With r²SCAN+rVV10, we obtain for RuCdCsBr6 in C2 a mean Ru spin moment together with the spin it induces in its surroundings of 1 μB. With r²SCAN+rVV10, we obtain for CuC6O4N8H4 in P-1 a frequency of the highest phonon mode of 3235 cm^-1, a highest long-wavelength LO phonon frequency ω_LO of 3234 cm^-1, a ⟨ω_ph⟩ of 858 cm^-1, a Debye temperature θ_D from the average phonon frequency of 1646 K, a width of the widest forbidden frequency range between phonon bands of 897 cm^-1 and a vibrational zero-point energy of 159.6 meV/atom. Calculations on Ir9NiW2 in P4/mmm with r²SCAN yield a distance between the nearest tungsten and iridium atoms of 2.64 Å, a d_NN(Ir–Ir) of 2.71 Å and a distance between the nearest nickel and iridium atoms of 2.72 Å. Calculations on the ordered GeSe1.5S0.5(20-1) surface in Cm (top layer Se, then Se and 2 Ge, from the bulk band edges) with r²SCAN+rVV10 yield a surface ionisation energy of 6.01 eV. With r²SCAN, we obtain for CoRh3Pt in Cmcm a total DOS at the Fermi energy calculated with SOC of 1.27 per eV per atom and a binding energy per atom relative to free atoms (SOC included) of 5.11 eV per atom. Calculations on electrons in tetragonal TlInSe2 in I4/mcm with r²SCAN+SOC (remark: The undoped crystal's own electrons and holes change the coefficient by 10 μV/K or more up to 10¹⁸ per cm³ at 900 K, and the second set's often at heavier doping and lower temperature too. Those values hang on the gap, and on giving electrons and holes the same relaxation time. r2SCAN usually makes a gap too narrow. HSE06 gives these bands a gap of 0.89 eV) yield a Seebeck coefficient α for a doping density of 1e+18/cm³ at room temperature of -398 μV/K, a Seebeck coefficient α for a doping density of 1e+19/cm³ at room temperature of -209 μV/K and a Seebeck coefficient α for a doping density of 1e+20/cm³ at room temperature of -76 μV/K. With r²SCAN, we obtain for Sr2YPaN4 in P2/m a formation enthalpy of -1.60 eV per atom. With r²SCAN, we obtain for Cu7As in Fm-3m a formation enthalpy of 0.05 eV per atom. With r²SCAN with HSE06 band edges, we obtain for a Cl_O center in Sn2TiO4 in P42/mbc (Wyckoff position 8h (0.1, 0.62, 0), at the chemical potential limit most favourable to the defect) a formation energy (charge +1, Fermi level at VBM) of 0.24 eV and a formation energy (charge 0, Fermi level at VBM) of 1.65 eV. With MACE-MPA-0 (machine-learned potential), we obtain for Sc2InAuO6 in P-1 a volume per atom of 12.2 Å3/atom. With HSE06, we obtain for CoBiF5 in C2/c a max. abs. magnetic moment per Co atom (within atomic spheres) of 2.63 μB. With r²SCAN, we obtain for Be3SrO4 in P-62c a static k value of 8.3. With r²SCAN, we obtain for ZnAu3Ba3 in C2/m an elastic stiffness constant C46 of 1.9 GPa. Calculations on C14H13BClF2N3O in P-1 with r²SCAN+rVV10 yield a 2p-projected electron count per C site in the occupied bands of 2.6, a centroid of the occupied C 2p PDOS (E_VBM = 0) of -5.87 eV, a 1s-projected electron count per H site in the occupied bands of 0.7, a centroid of the occupied H 1s PDOS (E_VBM = 0) of -6.38 eV, a 2p-projected electron count per B site in the occupied bands of 0.9 and a centroid of the occupied B 2p PDOS (E_VBM = 0) of -8.15 eV. Calculations on IrTe2S6 in C2/m with r²SCAN+rVV10 yield a 5d-projected electron count per Ir site in the occupied bands of 7.5, a normalized first moment of the occupied Ir 5d projected density of states about E_F of -3.13 eV, a 5s-projected electron count per Te site in the occupied bands of 1.9, a normalized first moment of the occupied Te 5s projected density of states about E_F of -11.95 eV, a 5p-projected electron count per Te site in the occupied bands of 3.1 and a 3p-projected electron count per S site in the occupied bands of 4.4. Calculations on SnIn2Rb2O6 in C2/m with r²SCAN yield a distance between the nearest tin and oxygen atoms of 2.10 Å, a distance between the nearest indium and oxygen atoms of 2.20 Å and a distance between the nearest rubidium and oxygen atoms of 2.87 Å. Calculations on Ir3Mn in C2/m with r²SCAN yield an avg. Bader charge (Mn) of 0.93 e and an avg. Bader charge (Ir) of -0.31 e. Calculations on SiN2H6F4 in P21/c with r²SCAN+rVV10 yield a Pugh's ductility index (B/G) of 2.34, a longitudinal speed of sound of 3.72 km/s, a shear sound velocity of 1.94 km/s, an average speed of sound of 2.17 km/s, a Debye temperature θ_D of 316 K and an amorphous limit of the lattice thermal conductivity of 1.0 W/mK. With r²SCAN, we obtain for Rh6Mn2B in Fm-3m a calculated band gap of 0.00 eV. With r²SCAN+rVV10 with HSE06 band edges, we obtain for Ba3V2O8(0001) deposited on WSe2(0001) a ΔE_v (film relative to the substrate) of -0.738 eV and a ΔE_c (film relative to the substrate) of 3.19 eV. With LDA, we obtain for ZnCd2Se2Te in P3m1 a hole effective mass (harmonic mean over directions) of 0.136 m0. Calculations on Y3AgCd3Ga2 in P-62m with r²SCAN yield a mean ε2 over 800–2500 nm (interband only, no Drude term) of 26. With HSE06, we obtain for VCeTlCl6 in P-31c a calculated smallest direct gap of 3.77 eV. With Boltzmann equation in r²SCAN, we obtain for Dy2O3 in P-3m1 a r2SCAN BTE coherent share of κ_lat at room temperature of 4.93 %, a κ_L anisotropy (max/min) at room temperature from the r²SCAN phonon BTE of 1.06, a r2SCAN BTE phonon thermal conductivity κ_ph in the direction of poorest heat conduction at room temperature of 5.61 W/mK, a mean relative phonon linewidth at room temperature (BTE, r2SCAN) of 2.95 % and a r2SCAN direction-averaged lattice thermal conductivity κ_L at room temperature of 5.9 W/mK.